First-principles data

NpY3Tl3S8 (R-3m) by r2SCAN+rVV10 shifted to the HSE06 gap -> no(589 nm) 2.60, index of refraction for c-polarized light (589 nm) 2.59